Crystal; Space group; System; Functional; Result; measured
Ba2ScHO3; #107; -; DFT-r2SCAN; "energy above hull (E_hull) 12 meV/atom; atomization energy per atom 5.50 eV per atom; ρ_calc 5.22 g cm⁻³"; -
Cu3In2GaSe6; #5; Ga_In, 2b position, fractional coordinates 0, 0.75, 0.5, optimal growth conditions for forming the defect; r²SCAN with HSE06 band edges; defect formation energy with EF halfway between the VBM and CBM 0.00 eV; -
α-GaN; -; +2% isotropic strain within the (10-10) plane; DFT-PBEsol; static relative permittivity 11.0; unstrained GaN (wurtzite, P63mc): static permittivity = 8.9 (298 K)
Ti6Co2Ni; Fmmm; -; DFT-r2SCAN; "average volume of cobalt atoms by Bader partitioning 17.9 Å3; average volume of nickel atoms by Bader partitioning 17.9 Å3"; -